DFT-r2SCAN run on Al3Bi3Y10 (space group P-62m) (remark: metallic, and in good metals electrons carry most of the heat) finished: bulk over shear modulus = 1.43, longitudinal sound speed = 4.49 km/s, transverse sound speed = 2.70 km/s, mean sound speed = 2.99 km/s, Debye temperature = 291 K, minimum lattice thermal conductivity = 0.59 W/(m K)